Simulation summary

Q: What does r2SCAN shifted to the HSE06 gap give for SrCd3Ti4O12 (Im-3)?
A: The onset of direct absorption at 10 per μm is 3.81 eV, the direct absorption at 589 nm is 0.00 per μm and the efficiency of an ideal solar cell 0.5 μm thick by direct absorption is 0.6 %.

Q: What does r2SCAN+U+rVV10 shifted to the HSE06 gap give for C12H16I3KMnO15 (P1)?
A: The onset of direct absorption at 10 per μm is 3.57 eV and the direct absorption at 589 nm is 0.00 per μm.

Q: What does r2SCAN shifted to the HSE06 gap give for FrTlF$_3$ (No. 225)?
A: The onset of direct absorption at 10 per μm is 4.03 eV, the direct absorption at 589 nm is 0.00 per μm and the efficiency of an ideal solar cell 0.5 μm thick by direct absorption is 0.0 %.

Q: What does r2SCAN shifted to the HSE06 gap give for Pr2O3 (Ia-3)?
A: The onset of direct absorption at 10 per μm is 5.71 eV, the direct absorption at 589 nm is 0.00 per μm and the efficiency of an ideal solar cell 0.5 μm thick by direct absorption is 0.0 %.

Task: estimate the r2SCAN shifted to the HSE06 gap result for Li$_4$RuIrO$_6$ (No. 5).
Answer: onset of direct absorption at 10 per μm 1.14 eV and efficiency of an ideal solar cell 0.5 μm thick by direct absorption 28.7 %

Q: What does r2SCAN shifted to the HSE06 gap give for BaLaMgTaO$_6$ (No. 216)?
A: The onset of direct absorption at 10 per μm is 5.32 eV, the direct absorption at 589 nm is 0.00 per μm and the efficiency of an ideal solar cell 0.5 μm thick by direct absorption is 0.0 %.

Task: estimate the r2SCAN+U shifted to the HSE06 gap result for Li$_6$CoCl$_8$ (No. 225).
Answer: onset of direct absorption at 10 per μm 5.89 eV, direct absorption at 589 nm 0.00 per μm and efficiency of an ideal solar cell 0.5 μm thick by direct absorption 0.0 %

Q: What does r2SCAN shifted to the HSE06 gap give for ordered K$_{0.5}$Na$_{0.5}$O$_3$ (No. 2)?
A: The onset of direct absorption at 10 per μm is 1.42 eV and the efficiency of an ideal solar cell 0.5 μm thick by direct absorption is 31.7 %.

Q: What does r2SCAN+rVV10 shifted to the HSE06 gap give for double perovskite Cs$_2$NaYCl$_6$?
A: The onset of direct absorption at 10 per μm is 6.84 eV, the direct absorption at 589 nm is 0.00 per μm and the efficiency of an ideal solar cell 0.5 μm thick by direct absorption is 0.0 %.

Q: What does r2SCAN+rVV10 shifted to the HSE06 gap give for Fr$_2$PoBr$_6$ (No. 225)?
A: The onset of direct absorption at 10 per μm is 3.60 eV, the direct absorption at 589 nm is 0.00 per μm and the efficiency of an ideal solar cell 0.5 μm thick by direct absorption is 1.3 %.

Q: What does r2SCAN+rVV10 shifted to the HSE06 gap give for KNaPt(CN)4·3H2O (Cc)?
A: The onset of direct absorption at 10 per μm is 1.88 eV and the efficiency of an ideal solar cell 0.5 μm thick by direct absorption is 23.8 %.

Q: What does r2SCAN+rVV10 shifted to the HSE06 gap give for Fr$_2$KScBr$_6$ (No. 225)?
A: The onset of direct absorption at 10 per μm is 5.04 eV, the direct absorption at 589 nm is 0.00 per μm and the efficiency of an ideal solar cell 0.5 μm thick by direct absorption is 0.0 %.

Q: What does r2SCAN+U shifted to the HSE06 gap give for LiMn$_2$(PO$_4$)$_2$ (No. 4)?
A: The onset of direct absorption at 10 per μm is 1.18 eV.

Q: What does r2SCAN+U shifted to the HSE06 gap give for cubic perovskite TlCoF$_3$?
A: The onset of direct absorption at 10 per μm is 5.34 eV, the direct absorption at 589 nm is 0.00 per μm and the efficiency of an ideal solar cell 0.5 μm thick by direct absorption is 0.0 %.